tetragonal zinc manganese germanide (ZnMnGe) (P4/nmm) | r2SCAN (remark: not the ground state; doubtful) | unit cell volume (6 atoms): 94.43 Å³ | volume per atom: 15.74 Å³
F (Cmce) | r2SCAN+rVV10 | cell volume V: 104.4 Å³ | number of atoms in the cell: 8 | volume per atom: 13.05 Å³
orthorhombic strontium hafnate (SrHfO3) (Imma) | CHGNet 0.3.0 (machine-learned potential) | cell volume V: 278.4 Å³ | number of atoms in the cell: 20
Zr2V3Si4 (P21/c) | r2SCAN | unit cell volume: 267.7 Å³ | number of atoms in the cell: 18
tetragonal barium aluminum zirconium oxide (BaAl2ZrO6) (P4/mmm) | vdW-DF-C09 | unit cell volume (Z = 1): 105.5 Å³ | volume per atom: 10.55 Å³
rhombohedral indium gallium aluminum nitride (InGaAl5N7) (R3m) | HSE06 | unit-cell volume (hexagonal axes): 470.8 Å³ | number of formula units Z: 3
Ba4Al7Ge16 (P-43n) | r2SCAN | unit-cell volume: 1280 Å³ | number of atoms in the cell: 54
rhombohedral indium lead manganese chloride (In2PbMnCl6) (R-3) | MACE-MPA-0 (machine-learned potential) | unit cell volume (hexagonal axes): 911.3 Å³ | number of formula units Z: 3
tetragonal W-Fe-Ir compound W2FeIr9 (P4/mmm) | r2SCAN | unit-cell volume (Z = 1): 171.7 Å³ | volume per atom: 14.31 Å³
Y3MgAs3Te (I-43m) | r2SCAN | cell volume V: 1614 Å³ | number of atoms in the cell: 64
rhombohedral ordered In0.5Al0.5P0.5As0.5 (R3m) | GFN1-xTB (tight binding) | conventional cell volume (hexagonal axes): 283.1 Å³ | number of atoms in the cell: 12
Mg4H2O5 (P-3m1) | PET-OMAD-S+D3(BJ) (machine-learned potential) | unit cell volume: 91.44 Å³ | number of atoms in the cell: 11 | volume per atom: 8.313 Å³
cubic Nb-Rh-Pb compound NbRhPb (F-43m) | rSCAN | unit-cell volume (12 atoms): 244.4 Å³ | volume per atom: 20.37 Å³
triclinic C5H10N2O7P2 (P-1) | HSE06+D3 | unit cell volume (Z = 2): 463.1 Å³
monoclinic cadmium tetraphosphide (CdP4) (P21/c) | PET-MAD-S 1.6 (machine-learned potential) | unit cell volume (10 atoms): 207.3 Å³
monoclinic GaAl6PAs6 (Cm) | r2SCAN | conventional cell volume: 629.9 Å³ | number of formula units Z: 2
tetragonal Mo-Co-Pd compound MoCoPd2 (P4/mmm) | EAM (force field) | cell volume V (4 atoms): 58.03 Å³
tetragonal calcium tungsten oxide (Ca3W2O7) (I4/mmm) | CHGNet 0.3.0 (machine-learned potential) | volume of the unit cell: 331.5 Å³ | number of formula units Z: 2
monoclinic Ag2HgGeSe3Te (Cm) | PET-OMAD-S+D3(BJ) (machine-learned potential) | volume of the conventional unit cell (Z = 2): 408.7 Å³
orthorhombic Zn3Se2S (Imm2) | PET-OMAD-S+D3(BJ) (machine-learned potential) | unit cell volume (Z = 2): 247.3 Å³
InScZnO4 (R3m) | MACE-MPA-0+D3(BJ) (machine-learned potential) | volume of the conventional unit cell (hexagonal axes): 269.4 Å³ | number of atoms in the cell: 21
HfCl4 (P2/c) | LDA | cell volume (Z = 2): 241.3 Å³
tetragonal tin monoxide | PBE+D3(BJ) | unit cell volume (4 atoms): 69.23 Å³
orthorhombic Gd-Ga compound GdGa (Cmcm) | PET-OMat-S (machine-learned potential) | cell volume V: 197.7 Å³ | number of atoms in the cell: 8 | volume per atom: 24.72 Å³
monoclinic ordered SrCuInSe2.5S0.5 (Cm) | PBEsol | unit cell volume: 540.7 Å³ | number of atoms in the cell: 24
orthorhombic Nb-Re compound NbRe3 (Cmmm) | PBEsol | unit cell volume: 121.8 Å³ | number of atoms in the cell: 8
tetragonal ordered Pa2Se0.5S0.5 (P4/nmm) | r2SCAN+D4 | volume of the unit cell (12 atoms): 282.6 Å³
rhombohedral NaBrF2 (R-3m) | SOGGA | conventional cell volume (hexagonal axes, Z = 3): 218.1 Å³ | volume per atom: 18.18 Å³
Ce2BiN2 (I4/mmm) | r2SCAN | unit cell volume: 216.6 Å³ | number of atoms in the cell: 10
tetragonal samarium bismuth sulfide (SmBiS) (P4/nmm) | r2SCAN+rVV10 | unit cell volume: 169.1 Å³ | number of atoms in the cell: 6 | volume per atom: 28.18 Å³
orthorhombic LaNi2SbAs (Cmcm) | r2SCAN | cell volume V: 377.9 Å³ | number of formula units Z: 4
trigonal W-Ni-Cu compound WNiCu2 (P-3) | r2SCAN | unit cell volume: 989.6 Å³ | number of formula units Z: 20 | volume per atom: 12.37 Å³